We ran r2SCAN with HSE06 band edges on an O vacancy defect (VO) in baddeleyite TiO₂ (site 4e at 0.44 0.18 0.65, in the growth that favours it most) (remark: further charges may be stable) and found that its formation energy with Fermi level at valence band top (charge +2) is -4.29 eV and its formation energy with Fermi level at valence band top (charge +1) is -1.41 eV.
We ran r2SCAN on YBO₂Se [Cmc2₁, No. 36] and found that its electron Frohlich coupling is 3.26, its electron polaron binding is 146 meV, its electron polaron mass is 2.7 m_e, its hole Frohlich coupling is 2.86, its hole polaron binding is 134 meV and its mean longitudinal polar phonon is 43 meV.
When Rb3Tb2TmTe6 [C2/m] is calculated with r2SCAN+rVV10, the electron density of states mass is 1.3 m_e, the effective density of conduction states at 300 K is 3.8e+19 per cm³, the distance to the next conduction band is 0.23 eV, the hole mass is 0.52 m_e, the hole density of states mass is 1.0 m_e and the effective density of valence states at 300 K is 2.7e+19 per cm³.
When RhCoCuF₆ [P312, No. 149] (spins up-up-down) is calculated with HSE06, the largest spin moment on one atom is 2.771 μB.